Q: What does r2SCAN+rVV10 give for CrMo₂S₄Se₂ (space group R3m)?
A: The rms displacement at 298 K (S, c) is 0.083 Å and the rms displacement at 298 K (S, perpendicular to c) is 0.074 Å.

Q: What does r2SCAN+rVV10 give for SrCa5Se6 (space group C2/m)?
A: The gap slope with pressure is -44.9 meV/GPa, the theoretical gap slope with log volume is 2.35 eV, the theoretical least direct gap slope with log volume is 1.24 eV and the hydrostatic bulk modulus is 52.4 GPa.